ΔSCF with r²SCAN gives hBN with C on B(-1,0) B(-1,1) B(0,0) B(0,1) N(-1,-1) N(-1,0) N(0,-1) N(0,0) at (+2, +2)% strain a T1 energy above the ground state of 1.42 eV.